Calculated properties

With r²SCAN+rVV10 with HSE06 band edges, we obtain for Pna2₁ LiB₃O₅ (100) on a F4̄3m CuI (110) substrate a valence band offset of LiB₃O₅ with respect to CuI of -4.76 eV and a conduction band offset of LiB₃O₅ with respect to CuI of 1.11 eV.
Calculations on TiCuF₆ [P1̄] with r2SCAN meta-GGA (remark: without LO-TO splitting) yield a highest optical phonon frequency at Γ of 649 cm⁻¹.
Calculations on Sc2MgZr [P4mm] with r2SCAN meta-GGA yield an average Bader charge of Sc of 0.58 e, an average Bader charge of Mg of 0.19 e and an average Bader charge of Zr of -1.35 e.
Calculations on Zr₃RbTe₂ [P4/nmm] with rev-vdW-DF2 yield an E_exf per unit area of 14.1 meV/Å^2.
Calculations on Mo₂WS₄Te₂ [Cm] with rVV10 yield a lowest zone-center optical phonon frequency (negative if imaginary) of 84.41 cm⁻¹.
With r2SCAN meta-GGA, we obtain for AuPt₅Mg₆ [Cmmm] an Im ε_inter at ħω = 3 eV of 9.5 and an Im ε_inter at ħω = 5 eV of 4.6.
Calculations on a random alloy of Sc1.5Gd0.5O3 [Ia-3] with r2SCAN meta-GGA yield an energy of mixing of 33.1 meV/atom, a symmetric Margules parameter W of 0.441 eV per shared site, a spin magnetisation per atom of 0.00 μ_B/atom, a density ρ of 5.03 g/cm³ and a V/V_Vegard − 1 of 0.1 %.
With r²SCAN+rVV10, we obtain for Pa2N3Cl [C2/m] an E_above_hull of 0.0 meV/atom, a cohesive energy of 6.98 eV/atom, a density ρ of 8.65 g/cm³ and a formation energy E_f calculated with spin–orbit coupling (SOC) of -2.101 eV/atom.
Calculations on Bi₃Zr₂Hf [Cmcm] with r2SCAN meta-GGA yield a density ρ of 10.89 g/cm³, an energy relative to competing phases of -9 meV/atom, a cohesive energy of 4.51 eV/atom and an electronic density of states at the Fermi level N(E_F) of 0.57 per eV per atom.
With r2SCAN meta-GGA, we obtain for NbLaSrBaO₆ [P222] a computed smallest valence-to-conduction band separation at the same k-point of 3.67 eV.
Calculations on Mn2GaSe4 [Fd-3m] with r2SCAN meta-GGA yield a selenium electric field gradient (EFG) asymmetry parameter of 0.00.
With r2SCAN meta-GGA, we obtain for MoTa₄Hf [C2/m] an enthalpy of formation of 0.01 eV/atom.
Calculations on BiAlPd₆ [P4/mmm] with r2SCAN meta-GGA yield an average Bader charge of Pd of -0.40 e, an average Bader charge of Al of 1.71 e and an average Bader charge of Bi of 0.71 e.
With r2SCAN meta-GGA, we obtain for MgNaAsO₄ [I4̄] an E_above_hull of 45 meV/atom, a cohesive energy of 4.51 eV/atom and a density ρ of 2.92 g/cm³.
With r²SCAN+rVV10, we obtain for Bi₃Sc₄Te [Cmmm] a first moment of the normalized scandium partial phonon density of states of 171 cm⁻¹, a first moment of the normalized bismuth partial phonon density of states of 88 cm⁻¹ and a first moment of the normalized tellurium partial phonon density of states of 106 cm⁻¹.
Calculations on MgCaAsBr [R3̄m] with r²SCAN+rVV10 yield an energy spacing of the two uppermost valence bands of 0.00 eV.
Calculations on perovskite MnTmO₃ with r²SCAN+U yield a Mn local moment (4f moments not included) of 3.34 μB.
Calculations on WMo2Se6 [P-6m2] with r²SCAN+rVV10 yield a density ρ of 7.36 g/cm³.
Calculations on O on F's site in SrMgSbF [P4/nmm] (in the growth that favours it most) with r²SCAN with HSE06 band edges yield an energy of formation for net charge 0 with the electron chemical potential at the VBM of 1.93 eV and an energy of formation for net charge -1 with the electron chemical potential at the VBM of 1.96 eV.
With r²SCAN shifted to the HSE06 gap, we obtain for RbPaVO5 [C2/c] a computed E_onset − E_g of 0.12 eV, a direct absorption edge (α = 10 μm⁻¹) of 2.42 eV, a direct absorption coefficient at 589 nm of 0.00 per μm and a theoretical maximum power conversion efficiency of a 0.5 μm thick solar cell from direct absorption of 14.4 %.
With HSE06 hybrid DFT, we obtain for Bi2B6O9 [C2] a computed electronic band gap of 1.08 eV.
Calculations on TaNb2Cr2N5 [Imm2] with PBEsol+DMFT yield a long-time d-shell moment in the paramagnet (maximum over sites) of 2.392 μB and a largest instantaneous d-shell magnetic moment of 2.789 μB.
With MS2, we obtain for Pd a computed electronic band gap of 0.00 eV. In experiments on it, the band gap is 0 eV (a metal, no gap).
With r²SCAN+rVV10, we obtain for nichromite (Cr₂NiO₄) (remark: in the listed cell's axes, as a mean over any domains of the calculated Imma structure) a stiffness matrix element C11 of 261 GPa, a stiffness matrix element C12 of 172 GPa, a stiffness matrix element C13 of 172 GPa, a stiffness matrix element C33 of 261 GPa, a stiffness matrix element C44 of 82.7 GPa and a stiffness matrix element C66 of 82.7 GPa. Experimentally, it has a C11 of 252 GPa (spinel), a C12 of 140 GPa (spinel) and a C44 of 83.5 GPa (spinel).
With r²SCAN+U, we obtain for FeSr₂BaO₅ [Immm] (remark: has imaginary modes) a minimum phonon frequency (negative if imaginary) of -259 cm⁻¹.
With r2SCAN meta-GGA, we obtain for TiCa₄O₅ [C2/m] a density ρ of 3.45 g/cm³, an energy relative to competing phases of 51 meV/atom, a cohesive energy of 5.81 eV/atom and an electronic density of states at the Fermi level N(E_F) of 0.09 per eV per atom.
With SCAN+rVV10, we obtain for Cu₂Rh₅ [Immm] (remark: doubtful: the average over energy may be far from the value at the Fermi level itself, and can even change the other way) a DOS within ~0.2 eV of E_F of 1.235 states/eV per atom.
With r2SCAN meta-GGA, we obtain for the (013) surface of Fe2Zn [Immm] an electron work function of 4.76 eV.
With r2SCAN meta-GGA, we obtain for Sc₄Y₃NaSi₃Te [P4/nmm] (remark: the magnetic order is undecided) a maximum local magnetic moment of 0.36 μB, a μ_0M of 0.13 T, a magnitude of the spin polarization at the Fermi level of 43 % and an energy of the lowest non-ferromagnetic order relative to the ferromagnetic state of 0.0 meV per magnetic atom.
With r2SCAN meta-GGA, we obtain for the (101) surface of U2PtC2 [I4/mmm] (ending in U over C) a mean tensile surface stress (τ_11 + τ_22)/2 of 0.5 N/m.
With r²SCAN with HSE06 band edges, we obtain for magnesium substituting for lithium (Mg_Li) in HfLi₂F₆ [P3̄1m] (in the growth that favours it most) (remark: further charges may be stable) a ΔH_f (E_F = E_VBM + E_g/2) of -2.01 eV.
Calculations on C₁₇H₁₃CuN₃O₆ [C2] with r²SCAN+rVV10 yield a rigidity modulus of 11.2 GPa, a Young modulus of 28.8 GPa, a Poisson's ratio (μ) of 0.29, a density ρ of 1.85 g/cm³, a hydrostatic bulk modulus of 16.2 GPa and an A_U of 5.9.